DFT results

CaMg3O4 (space group Cmmm) by DFT-r2SCAN (remark: no self-trapped carrier was found) => self-trapping energy E_ST for electrons 0.00 eV
Cu4CdZnGe2O8 (space group P2/c) by DFT-r2SCAN (remark: no self-trapped carrier was found) => self-trapping energy E_ST for electrons 0.00 eV
KMgBO3 (space group P2_13, no. 198) by DFT-r2SCAN => self-trapping energy E_ST for electrons 0.30 eV, energy of the self-trapped electron level below the conduction band edge 2.63 eV
Ti2SnO6 (space group Pbcn, no. 60) by DFT-r2SCAN => self-trapping energy E_ST for electrons 0.24 eV, energy of the self-trapped electron level below the conduction band edge 0.55 eV, Ti-centered electron polaron level depth 0.55 eV